Simulation summary

Compound	Symmetry	Case	Theory	Result	experiment
tetragonal tungsten germanide W5Ge3	I4/mcm, No. 140	-	GGA-PBE	volume 15.4 A^3/atom	-
Si_(1−x)Ge_x (x = 5%) doped with 10^19.23 cm⁻³ B and grown at 900 °C	-	-	HSE with exchange set by host (25% Si, 33% Ge)	log₁₀(p/cm⁻³) 19.23; supersaturation expressed as a chemical potential difference 0.104 eV	-
orthorhombic Ta-Nb-Sn compound TaNbSn	Cmcm, No. 63	-	a learned potential, Reuss's bound at 300 K, on a structure that the potential relaxed and DFT didn't	Reuss bulk modulus at room temperature from a machine-learning interatomic potential 166.1 GPa	-
hcp Li	P6_3/mmc, No. 194	-	GGA-PBEsol	mass density 0.571 g cm⁻³; ⟨d_NN⟩ 3.054 angstrom; a-axis lattice constant 3.058 angstrom; length of lattice vector c 4.984 angstrom; mean bond length between the Li site and its 12 nearest neighbours 3.056 angstrom	density = 0.544 g/cm³ (hcp, 78 K, X-ray diffraction), a = 3.103 Å (hcp, 78 K, X-ray diffraction)
orthorhombic cesium palladium thallium arsenide CsPdTlAs2	Pmma, No. 51	-	r²SCAN	mass density 6.01 g cm⁻³; energy relative to the most stable decomposition products 66 meV atom⁻¹; cohesion energy 2.90 eV/atom	-
rhombohedral ordered GeS0.5Te0.5	R3m, No. 160	biaxial ε_∥ = +0.5%, (0001) plane	rev-vdW-DF2	electron band mass 0.34 mₑ	-
tetragonal La-Pd-Pb compound LaPdPb2	P4/mmm, No. 123	-	PET-OMAD-S (machine-learned potential)	E_f -0.45 eV/atom	-
cubic calcium platinum silicide CaPtSi	P2_13, No. 198	-	r2SCAN+rVV10	E_f -1.04 eV/atom	-